As$_2$Cr$_3$O$_2$Sr$_2$ [I$\bar{4}$m2]
functional: HSEsol
remark: another spin order may be lower
total magnetic moment: 3.07 μB/formula unit

Fe$_6$PbSi [R$\bar{3}$m]
functional: LAK
remark: another spin order may be lower
total magnetic moment: 16.39 μB/formula unit

CsK2Cd3P3 [P63/mcm]
functional: r2SCAN
total magnetic moment: 0.00 μB/formula unit

strontium magnesium tungstate (Sr$_2$MgWO$_6$) [I4/m]
functional: r²SCAN+rVV10
total magnetic moment: 0.00 μB/formula unit

CrF$_6$Ga$_2$Li [Fm$\bar{3}$m]
functional: r²SCAN+U
remark: the magnetic order is undecided
total magnetic moment: 0.00 μB/formula unit

NaLiBe2As2 [P63/mmc]
functional: r2SCAN
total magnetic moment: 0.00 μB/formula unit

BeMg$_4$Pd$_5$ [Cmmm]
functional: r2SCAN
total magnetic moment: 0.00 μB/formula unit

CaInNSr [Cmcm]
functional: r²SCAN+rVV10
total magnetic moment: 0.00 μB/formula unit